DFT results

r²SCAN run on MoFeSr2O6(100) slab in Fm-3m, cubic, terminated by FeMoO4 over Sr2O2 finished: work function = 4.0 eV
PBEsol run on YLa4ON4(001) slab in C2/m, monoclinic finished: work function = 2.5 eV
r2SCAN+rVV10 run on Au2InSb(100) slab in Pmmn, orthorhombic, 6.6 Å thick film finished: work function = 4.7 eV
r2SCAN+rVV10 run on Rh2In5 in P63/mmc, (11-20) surface finished: work function = 4.2 eV
LDA+SOC run on CuPt2(001) slab in I4/mmm, tetragonal, 16.7 Å thick film finished: work function = 6.0 eV
r²SCAN run on Y4Pd3Ge in Pmm2, (011) surface, ending in Y over Y, Pd and Ge finished: work function = 3.1 eV
rMS-RPBEl run on Ir2CaB2(010) slab in Fddd, orthorhombic, 6.9 Å thick film finished: work function = 4.2 eV
HSE06 run on CsIF(001) slab in I4/mmm, tetragonal, 10.5 Å thick film finished: work function = 6.3 eV
PBEsol run on MoC(105) slab in Immm, orthorhombic finished: work function = 4.7 eV; vs experiment: MoC (phase not stated): work function = 3.8 eV
r²SCAN run on Nb3Sc2Si4(100) slab in Pnma, orthorhombic, terminated by Si over 4 Sc finished: work function = 3.4 eV
r²SCAN run on Cu2MgSc2(111) slab in P4/mbm, tetragonal finished: work function = 3.5 eV
r²SCAN run on Zr4CoP in P4/mcc, (100) surface, ending in Zr over Zr and Co finished: work function = 3.5 eV
PBEsol run on IrNi3Y2(21-31) slab in R-3m, rhombohedral, spin-unpolarized finished: work function = 3.5 eV
r²SCAN run on Ta3As(20-1) slab in C2/c, monoclinic, terminated by Ta over As finished: work function = 3.7 eV
PBEsol run on Ca6Pt5Ag in Cmmm, (010) surface, 14.6 Å film finished: work function = 3.0 eV
r²SCAN run on D019 SnFe3(10-10) slab finished: work function = 4.5 eV
r²SCAN run on HfDyB4(10-12) slab in P6/mmm, hexagonal finished: work function = 3.6 eV
r²SCAN run on AlRhRuZr(100) slab in F-43m, cubic, terminated by a half-occupied layer of RuRh over ZrAl finished: work function = 3.6 eV
r²SCAN run on Rh2BiO6(100) slab in Pnnm, orthorhombic finished: work function = 5.4 eV
PBEsol run on Pd2CuIn4 in R-3m, (10-11) surface, 7.3 Å film finished: work function = 4.1 eV
r²SCAN run on Zr3O in Cmmm, (100) surface finished: work function = 3.8 eV
r²SCAN run on Mn(110) slab in P4132, cubic, terminated by Mn over 2 Mn finished: work function = 4.0 eV; vs experiment: Mn (I-43m): work function = 3.76 eV (photoelectric)
r²SCAN run on Ni4GeB(001) slab in Pnma, orthorhombic, spin-unpolarized finished: work function = 4.8 eV
HISS run on BaPt2Ga2 in P4/nmm, (100) surface, 6.7 Å film finished: work function = 3.5 eV
r²SCAN run on AuTa2(110) slab in P42/mnm, tetragonal, terminated by Au (out of TaAu2) over Ta6Au2 finished: work function = 4.7 eV
r²SCAN run on RuTa4(211) slab in I4/m, tetragonal finished: work function = 3.7 eV
r²SCAN run on Ag2SrLi2(110) slab in P4/mmm, tetragonal finished: work function = 3.0 eV
rev-vdW-DF2 run on RuPSe(010) slab in P21/c, monoclinic, 8.9 Å thick film finished: work function = 4.9 eV
r²SCAN run on CaIr2SiAs in P4/nmm, (201) surface finished: work function = 3.9 eV
PBEsol run on Pt4CoFe3(110) slab in P4/mmm, tetragonal, 5.7 Å thick film finished: work function = 5.1 eV
r²SCAN run on TiAl3-type Ga3Ta(110) slab finished: work function = 4.0 eV
r2SCAN+rVV10 run on MnTiSb(001) slab in P4/nmm, tetragonal, 18.1 Å thick film finished: work function = 3.6 eV